First-principles data

r²SCAN run on Cs3ReO4 in I-42m finished: cell volume V (Z = 2) = 385.2 Å³, volume per atom = 24.07 Å³
PBEsol run on monoclinic Al1 K1 S2 in C2/c finished: cell volume V = 419.3 Å³, number of formula units Z = 4
r²SCAN run on tetragonal B16 La15 Pt44 in I4/mmm finished: cell volume V (Z = 2) = 2511 Å³
SevenNet-0 (machine-learned potential) run on cubic Si1 Ti3 in Pm-3n finished: cell volume V (8 atoms) = 123.7 Å³
PBEsol run on HfZr3Ta4N4 in I4mm finished: cell volume V = 338.0 Å³, number of atoms in the cell = 24
r²SCAN run on hexagonal B4 Mg1 Mo1 in P6/mmm finished: cell volume V (6 atoms) = 54.30 Å³
optB86b-vdW run on orthorhombic Rh2S3 (dirhodium trisulfide) in Pbcn finished: cell volume V = 314.4 Å³, number of formula units Z = 4
r2SCAN+rVV10 run on Fr2TcCl6 in Fm-3m finished: cell volume V = 1100 Å³, number of atoms in the cell = 36